| formula | symmetry | system | theory | remark | calculated band gap [eV] | observed |
|---|---|---|---|---|---|---|
| Zn0.25Cd0.75TiO3 | R-3 | disordered solid solution | HSE06 | - | 4.74 | - |
| orthorhombic EuBiW2O9 | Pnma | - | RPBE | - | 0.00 | - |
| trigonal SiSeS | P3_221 | - | r²SCAN | - | 2.92 | - |
| monoclinic LaAlTeSe | Pm | - | MVS | - | 0.74 | - |
| tetragonal La2MnIr4P3 | P-4m2 | - | HSE06 | - | 0.00 | - |
| Sc4GeTe4 | C2/m | (110) surface, 15.1 Å film | HSE06 | - | 0.53 | - |
| monoclinic RbRuTe2 | C2/c | P = 1.5 GPa | LAK | - | 0.00 | - |
| rhombohedral CsScS2 | R-3m | - | r2SCAN+rVV10 | - | 1.93 | - |
| orthorhombic Bi24Nb2O41 | P222 | - | HSE06 | - | 2.68 | - |
| orthorhombic SiGe | Pmma | under biaxial strain of +4.5% in the (010) plane, other dimensions fixed | revM11 | doubtful: the step to a band edge, which was taken from another method's bands, may not hold here | 3.97 | Si0.5Ge0.5 (alloy, amorphous): optical gap 1.45 eV (film, hydrogenated a-Si,Ge:H, about 50 at.% Ge, glow discharge, Tauc plot) |
| triclinic C32H34N4O2 | P-1 | - | r2SCAN+rVV10 | - | 0.86 | - |
| tetragonal vanadia | P4_2/mbc | - | r2SCAN+U | - | 1.76 | V2O5 (Pmmn): band gap 2.3 eV |